Computed values

Ti2Mo6Al (space group #12) was studied in MACE-MPA-0 (machine-learned potential), where its lowest optical phonon at the zone centre (negative if imaginary) equals 145.4 cm⁻¹.

ordered Ba0.5Ca0.5AuAg (space group #164) (under an applied pressure of 8 GPa) was studied in SevenNet-l3i5 (machine-learned potential), where its lowest optical phonon at the zone centre (negative if imaginary) equals 46.39 cm⁻¹.